Computed values

At the the study of a defect (r2SCAN, along one configuration coordinate) level, Rh_Hg in Cu₂HgIn₂S₅ (Cm) shows a width of the defect's emission band at half its height, at 300 K of 0.24 eV and a defect's Huang-Rhys factor of 6.3. At the the study of a defect (r2SCAN, along one configuration coordinate) level, As_O in Sc₂O₃ (R-3c) shows a width of the defect's emission band at half its height, at 300 K of 0.63 eV and a defect's Huang-Rhys factor of 16.9.